amorphous Ta₀.₆Al₀.₄O₁.₈N₀.₂ on top of GaN by r²SCAN with hybrid band edges (remark: a learned potential made the glass) -> valence band offset (barrier for holes) 0.972 eV
amorphous Ga0.6Si0.4O1.03N0.44 on GaN by r²SCAN with hybrid band edges (remark: a learned potential made the glass) -> valence band offset (barrier for holes) 0.123 eV
crystalline W on amorphous HfSiO4 with 7 O/nm² between them by r²SCAN with HSE06 band edges (remark: a learned potential made the glass; doubtful) -> p-type Schottky barrier height 3.949 eV
TlBiS₂(101̄4) covered by Al(111), coincidence cell 2 by r²SCAN+rVV10 with HSE06 band edges (remark: this method failed a lab check: a barrier's change between two metals on one substrate) -> p-type Schottky barrier height 0.803 eV
crystalline Nb₃Pd electrode on amorphous HfO₂ by r²SCAN with HSE06 band edges (remark: a learned potential made the glass; doubtful) -> p-type Schottky barrier height 3.929 eV
amorphous Zr₀.₈La₀.₂O₁.₉ on top of 4H-SiC by r²SCAN with hybrid band edges (remark: a learned potential made the glass) -> valence band offset (barrier for holes) 2.17 eV
crystalline CdW electrode on amorphous Al₂O₃, with 7 O/nm² at the interface by r²SCAN with HSE06 band edges (remark: a learned potential made the glass; doubtful) -> p-type Schottky barrier height 3.403 eV
crystalline VWN₂ electrode on amorphous Al₂O₃, with 2 O/nm² at the interface by r²SCAN with HSE06 band edges (remark: a learned potential made the glass; doubtful) -> p-type Schottky barrier height 4.044 eV
crystalline IrV electrode on amorphous HfSiO₄, with 2 O/nm² at the interface by r²SCAN with HSE06 band edges (remark: a learned potential made the glass; doubtful) -> p-type Schottky barrier height 4.119 eV
crystalline Mg₃Mo electrode on amorphous ZrO₂ by r²SCAN with HSE06 band edges (remark: a learned potential made the glass; doubtful) -> p-type Schottky barrier height 4.291 eV
NiRe on amorphous HfSiO4 by r²SCAN with HSE06 band edges (remark: a learned potential made the glass; doubtful) -> p-type Schottky barrier height 4.302 eV
crystalline IrRe on amorphous Al2O3 by r²SCAN with HSE06 band edges (remark: a learned potential made the glass; doubtful) -> p-type Schottky barrier height 3.627 eV
LuMo electrode on amorphous ZrO₂ by r²SCAN with HSE06 band edges (remark: a learned potential made the glass; doubtful) -> p-type Schottky barrier height 4.34 eV
largely disordered IrTi electrode on amorphous Al₂O₃, with 7 O/nm² at the interface by r²SCAN with HSE06 band edges (remark: a learned potential made the glass; doubtful) -> p-type Schottky barrier height 3.82 eV
crystalline Hf3AlN4 on amorphous Al2O3 with 4.5 O/nm² between them by r²SCAN with HSE06 band edges (remark: a learned potential made the glass; doubtful) -> p-type Schottky barrier height 4.541 eV
amorphous Sr₀.₆Ta₀.₄O₁.₆ on top of 4H-SiC by r²SCAN with hybrid band edges (remark: a learned potential made the glass) -> valence band offset (barrier for holes) 3.152 eV